[PBEsol] Ga4AlP5 (I-4m2): bulk modulus = 85 GPa
[r2SCAN] hexagonal close-packed Os: bulk modulus = 431 GPa [experimental value: bulk modulus = 373 GPa (hcp, 298 K, annealed)]
[r2SCAN] LiGdScAl (F-43m): bulk modulus = 54 GPa
[r2SCAN] imiterite Ag₂HgS₂: bulk modulus = 61 GPa